{"formula": "FrBaF3", "sg": "No. 161", "xc": "DFT-PBEsol", "frequency of the lowest Γ-point optical mode (negative values denote imaginary frequencies) [cm^-1]": 35.74}